amorphous HfAl2O5, Ta on Hf's site
functional: HSE06
remark: this method failed its lab check; a learned potential made the glass
standard deviation over sites of the transition level above valence band (+1/0): 0.18 eV
standard deviation over sites of the transition level above valence band (0/-1): 0.37 eV

non-crystalline InGaZnO4, P_{Ga}
functional: HSE06
remark: this method failed its lab check; a learned potential made the glass; only 3 of 6 sites gave a value; often metastable; the carrier often lies away from the defect
standard deviation over sites of the transition level above valence band (+2/0): 0.22 eV